Computed values

crystal  symmetry  case  theory  remark  highest phonon wavenumber at q = 0 (without LO–TO splitting) [1/cm]
BaRh$_{3}$B$_{2}$  P6/mmm  +2% biaxial strain in the (0001) plane, other dimensions held  hybrid DFT (HSE06)  without LO-TO splitting  541